Simulation summary

Crystal & Space group & Theory & Result \\
\hline
tungsten sulfoselenide (WSeS) & No. 164 & r2SCAN+D4 & shear modulus μ 38 GPa; Young's modulus (Y) 93 GPa \\
YbRu & No. 221 & DFT (r2SCAN) & shear modulus μ 48.1 GPa; Young's modulus (Y) 127 GPa; Poisson ratio (ν) 0.32; D_calc 12.3 g cm⁻³; bulk modulus (K) 118 GPa; universal anisotropy factor AU 0.21 \\